Simulation summary

Na4Sn2Bi5 in P2/m, (10-1) surface by r²SCAN+rVV10 → surface energy σ 0.2 J m-2
Mg2C3 in C2/m, (010) surface by DFT (r2SCAN) → surface energy σ 0.8 J m-2
Rh2ZnIn2 in P4/mbm, tetragonal, (100) surface, 9.8 Å thick film by hybrid DFT (HSE06) (remark: doubtful: it includes the strain energy of another functional's geometry) → surface energy σ 1.8 J m-2
Ba3Ag2Sn2 in C2/m, monoclinic, (001) surface, 7.8 Å thick film by DFT (r2SCAN) → surface energy σ 0.6 J m-2
Gd2Ni8P in Amm2, orthorhombic, (010) surface by DFT (r2SCAN) → surface energy σ 1.8 J m-2
LiGaGeSi4As2 in R3m, rhombohedral, (11-20) surface by r²SCAN+rVV10 → surface energy σ 1.3 J m-2
LaSbSe in P4/nmm, tetragonal, (201) surface by r²SCAN+rVV10 → surface energy σ 0.8 J m-2
ScBiO4 in P2/c, monoclinic, (001) surface, 10.6 Å thick film by rVV10 (remark: doubtful: it includes the strain energy of another functional's geometry) → surface energy σ 1.5 J m-2
NiPt3Si4 in P2_1/m, monoclinic, (001) surface, NSP calculation by DFT (r2SCAN) → surface energy σ 1.4 J m-2
BiPd2O4 in P-1, triclinic, (100) surface by DFT (r2SCAN) → surface energy σ 0.9 J m-2
NaIn2Ga in P4/mmm, tetragonal, (111) surface by DFT (PBEsol) → surface energy σ 0.4 J m-2
Li2LaGaSe4 in I-42m, (100) surface by DFT (r2SCAN) → surface energy σ 0.4 J m-2
FrLuS2 in R-3m, rhombohedral, (11-20) surface, 9.9 Å thick film by DFT-LDA (remark: doubtful: it includes the strain energy of another functional's geometry) → surface energy σ 0.7 J m-2
Ga2Al3P3Sb2 in Imm2, orthorhombic, (010) surface, 10.1 Å thick film by DFT (r2SCAN) → surface energy σ 0.9 J m-2
C54 RuAl2, (100) surface, 5.9 Å thick film by DFT (r2SCAN) → surface energy σ 2.6 J m-2
Zr2Ti5Al13 in P4/mmm, tetragonal, (115) surface by DFT (r2SCAN) → surface energy σ 1.4 J m-2
Co4NiAl3 in R3m, rhombohedral, (11-20) surface, 5.2 Å thick film by DFT (r2SCAN) (remark: doubtful) → surface energy σ 1.7 J m-2
Ca3Zr2O7 in Cmc2_1, orthorhombic, (110) surface by DFT (r2SCAN) → surface energy σ 1.2 J m-2
Sc2GeTe4 in C2/m, (100) surface by r²SCAN+rVV10 (remark: may be polar) → surface energy σ 0.5 J m-2
Yb3Cu4Ge4 in Immm, (121) surface, ending in Cu over Ge by DFT (r2SCAN) → surface energy σ 1.1 J m-2
Ag2FeSnSe4 in Pmn2_1, orthorhombic, (010) surface, 2 Se termination above 2 Ag by r²SCAN+rVV10 → surface energy σ 0.3 J m-2
As2O3F4 in C2/c, monoclinic, (100) surface by DFT (r2SCAN) → surface energy σ 0.0 J m-2
LuAgTe2 in P-42_1m, tetragonal, (100) surface, 6.9 Å thick film by PET-OMAD-S+D3(BJ) (machine-learned potential) → surface energy σ 0.8 J m-2
Bi5Ti2Ta15Nb2O54 in P1, triclinic, (101) surface by DFT (r2SCAN) → surface energy σ 1.0 J m-2